cesium sodium copper fluoride (Cs3Na2CuF9) (space group P-3m1, no. 164) by HSE06 => calculated band gap 0.00 eV
CsCuIF (space group P3m1, no. 156) by r2SCAN+rVV10 => hole mass (in the ab plane) 0.82 m_e
caesium platinide (space group Fm-3m, no. 225) by PBEsol => formation energy 0.03 eV/atom
a-B0.5N0.5:H (10 at.% H, mass density 2.559 g cm⁻³) by r2SCAN+rVV10 (remark: a learned potential made the glass; this method failed its lab check; its conductivities tend to be low) => Allen-Feldman thermal conductivity at 300 K 1.66 W/(m K), thermal diffusivity at 300 K 0.748 mm²/s